* zinc-blende beryllium telluride: PBEsol, with HSE06's band energies momentum relaxation time τm for holes 160 fs, mobility of holes along the most favourable axis, computed using full matrix elements 780 cm2/V·s, magnitude of the Seebeck coefficient at a hole concentration of 10¹⁸ cm⁻³ in that model 370 μV K⁻¹, HSE06 valence-band density-of-states mass 0.60 m_e, electron mobility weighted by the density-of-states effective mass to the power 3/2 530 cm2/V·s, weighted hole mobility μ(m*_DOS/me)^(3/2) 360 cm2/V·s